DFT results

r²SCAN gives ScAuZn11 [C2/m, No. 12] an imaginary dielectric function ε2 (interband only) at 3 eV of 22 and an imaginary dielectric function ε2 (interband only) at 5 eV of 4.2.
r²SCAN predicts that GeP3 [R-3m, No. 166] has a superconducting gap parameter Δ of 0.035 meV, a London length λL of 54 nm, a ξ of 3500 nm, an electronic specific heat coefficient γ including electron-phonon enhancement of 2.6 mJ/(K² mol of formula units), a total DOS at the Fermi level (both spins) of 0.20 per eV per atom and a free-carrier plasma frequency of 4.3 eV.
r2SCAN+rVV10 predicts that NaBa2AcTe4 [P2/m] has a formation energy relative to the convex hull of 29 meV per atom, a crystal binding energy relative to isolated atoms of 4.28 eV atom⁻¹, a volumetric mass density of 5.40 g/cm3 and an E_form (SOC) of -1.847 eV atom⁻¹.
r2SCAN+SOC predicts that YRh3Ga2 [P6/mmm, No. 191] has a V/N of 17 Å³/atom.
r2SCAN+U gives TaVO4 [I4_1md, No. 109] an average vibrational frequency of the tantalum atoms of 163 cm-1, an average vibrational frequency of the vanadium atoms of 290 cm-1 and an average vibrational frequency of the oxygen atoms of 449 cm-1.
r2SCAN+D3(BJ) gives CdI2-type SiS2 [P-3m1] a lowest Γ-point phonon frequency excluding acoustic modes (imaginary reported as negative) of 241.4 cm-1, a Tr(κL)/3 at 300 K of 25.42 W/m-K, a lattice thermal conductivity perpendicular to the c axis at 300 K of 36.70 W/m-K, a c-axis phonon thermal conductivity κph at T = 300 K of 2.848 W/m-K and a Tr(κL)/3 at 300 K with zero isotopic mass variance of 25.78 W/m-K.
r²SCAN gives Ca3CrN3 [Cmcm, No. 63] a largest phonon frequency in the Brillouin zone of 827 cm-1, a frequency of the uppermost LO branch as q → 0 of 820 cm-1, a centroid of the phonon DOS of 320 cm-1, a Debye temperature from the first moment of the phonon density of states of 614 K, a widest gap in the phonon density of states of 135 cm-1 and a zero-point vibrational energy (ZPVE) of 59.5 meV per atom.
r²SCAN gives YHfP2 [R-3m, No. 166] a position of the reflectivity dip of 700 nm and a minimum reflectance of the dip of 27 %.